First-principles data

CaTiNb2N5 (Cmcm) was studied in r2SCAN, where its conventional cell volume (36 atoms) equals 410.0 Å³.
Within r2SCAN+rVV10, B8Se12S3I6 (P-6c2, no. 188) is found to have a volume of the conventional unit cell of 1723 Å³ and a number of atoms in the cell of 58.
Within PET-MAD-S 1.6 (machine-learned potential), calcite-type GaBO3 (R-3c, no. 167) is found to have a unit cell volume (hexagonal axes, Z = 6) of 257.6 Å³.
β-Sn (I4_1/amd, no. 141) was studied in r2SCAN+rVV10, where its unit cell volume equals 108.5 Å³ and its number of atoms in the cell equals 4.
SnTi3O8 (Immm, no. 71) was studied in PET-OMat-S (machine-learned potential), where its volume of the conventional unit cell equals 268.6 Å³ and its number of atoms in the cell equals 24.
CrCu3 (I4/mmm) was studied in r2SCAN, where its conventional cell volume (8 atoms) equals 98.88 Å³ and its volume per atom equals 12.36 Å³.
Hf3Al5B (R32) was studied in PBEsol, where its cell volume V (hexagonal axes, 27 atoms) equals 433.8 Å³.
Within PBEsol, InAgLa2Sb4 (P-4m2, no. 115) is found to have a unit cell volume (Z = 1) of 215.8 Å³ and a volume per atom of 26.98 Å³.
Within PBE, AlScLuN3 (I4mm, no. 107) is found to have a unit cell volume of 137.3 Å³, a number of formula units Z of 2 and a volume per atom of 11.44 Å³.
Within r2SCAN+rVV10, Sr3Si2P4 (C2/c) is found to have a cell volume V of 893.9 Å³ and a number of atoms in the cell of 36.
CsCl-type AlCo was studied in PBEsol, where its unit-cell volume equals 22.49 Å³ and its number of formula units Z equals 1.
CaP4 (P2_1/c, no. 14) was studied in r2SCAN, where its unit cell volume (Z = 2) equals 231.4 Å³.